DFT results

Ca<sub>7</sub>Sn<sub>2</sub>Bi<sub>2</sub> (R-3m, No. 166), temperature: 300; r2SCAN; κ<sub>ph</sub> ∥ c (300 K, BTE, r2SCAN): 1.32 W m-1 K-1